r2SCAN+rVV10 run on Sr8As5S (space group I-4) finished: enthalpy of formation = -1.5 eV atom⁻¹
DFT (r2SCAN) run on Cl1 La3 O3 (space group R-3) finished: enthalpy of formation = -3.2 eV atom⁻¹
MACE-MPA-0 (machine-learned potential) run on strontium nickel germanide (SrNi2Ge2) (space group I4/mmm) finished: enthalpy of formation = -0.5 eV atom⁻¹
r2SCAN+rVV10 run on sodium thallium cadmium bromide (NaTlCd2Br6) (space group C2/c) finished: enthalpy of formation = -1.1 eV atom⁻¹